YScTe3 (space group Fddd, orthorhombic) was studied in r²SCAN+rVV10, where its volume equals 31.9 Å^3/atom. Within PBEsol, Zn3Al (space group C2/m, monoclinic) (+1% equibiaxial strain in (010)) is found to have a lowest zone-center optical phonon frequency (negative if imaginary) of 80.15 cm-1. In experiments on Nb3Al2N (P4132), the density is 6.61 g/cm³ (cubic, X-ray density from lattice parameter). Nb3Al2N (space group P4132, cubic) was studied in r2SCAN, where its zero-point volume expansion equals 0.48 % of volume, its volume V at room temperature equals 14.63 Å^3/atom, its ρ(300 K) equals 6.56 g/cm3, its static-lattice bulk modulus equals 207 GPa, its modulus of hydrostatic compression at a temperature of 0 K equals 203 GPa and its modulus of hydrostatic compression at a temperature of 300 K equals 201 GPa. Sc3Zr3NiSb2 (space group P-62m) was studied in PBEsol, where its magnetization M equals 0.00 μB per atom. Ag (001) on Ga2O3 (010) (β-gallia type) was studied in r²SCAN+rVV10 (remark: this method failed a lab check: a work of adhesion's change between two substrates), where its work of separation equals 1.35 J/m^2, its effective work of adhesion min(W_sep, 2γ_metal) equals 1.35 J/m^2 and its contact angle equals 88 °. Within B3LYP, MgCdS2 (space group P-4m2, tetragonal) (under biaxial strain of -3.6% in the (001) plane, other dimensions fixed) is found to have a calculated direct gap E_g,dir of 3.683 eV. P-type carriers in KTlCl4 (space group I41/a, tetragonal) was studied in r²SCAN+SOC (remark: The holes are so heavy that they may hop rather than move in bands, which the calculation assumes), where its Seebeck coefficient (1e+18 cm⁻³ doping, 600 K) equals 821 μV/K, its Seebeck coefficient (1e+19 cm⁻³ doping, 600 K) equals 622 μV/K, its Seebeck coefficient (1e+20 cm⁻³ doping, 600 K) equals 424 μV/K and its Seebeck coefficient (1e+21 cm⁻³ doping, 600 K) equals 227 μV/K. Eu2GeRuO8 (space group P1, triclinic) was studied in r2SCAN, where its energy above the convex hull equals 19 meV atom⁻¹, its cohesion energy equals 5.25 eV per atom and its ρ_calc equals 6.67 g/cm3.